First-principles data

- SiP$_{4}$H$_{8}$ [P2$_{1}$/c, no. 14]: r2SCAN+rVV10 C46 1.3 GPa
- Rb$_{2}$K$_{3}$IrO$_{6}$ (rubidium potassium iridium oxide) [C2/m, no. 12]: DFT (r2SCAN) C11 77.3 GPa, C12 31.1 GPa, C13 24.0 GPa, C22 62.0 GPa, C23 7.6 GPa, C33 72.5 GPa
- C14H32I4P2Se2 [P-1]: r2SCAN+rVV10 C45 -1.1 GPa, C46 0.5 GPa, C56 -0.1 GPa
- ScNi$_{8}$P$_{2}$ (scandium nickel phosphide) [C2/m, no. 12]: DFT (r2SCAN) C11 257 GPa, C12 146 GPa, C13 181 GPa, C22 285 GPa, C23 163 GPa, C33 274 GPa
- La-Ni-Zn compound LaNiZn$_{3}$ [Cmcm, no. 63]: DFT (r2SCAN) C44 21.1 GPa, C55 34.7 GPa, C66 28.9 GPa
- CrFeAlB2 [Amm2]: DFT (r2SCAN) C11 428 GPa, C12 96.7 GPa, C13 114 GPa, C22 497 GPa, C23 129 GPa, C33 374 GPa
- Nb2PtSn [P4/mmm]: DFT (r2SCAN) C11 219 GPa, C12 208 GPa, C13 144 GPa, C33 287 GPa, C44 81.1 GPa, C66 97.0 GPa
- Sc$_{3}$WB$_{7}$ (scandium tungsten boride) [Cmcm, no. 63]: DFT (r2SCAN) C11 426 GPa, C12 93.7 GPa, C13 92.4 GPa, C22 364 GPa, C23 107 GPa, C33 466 GPa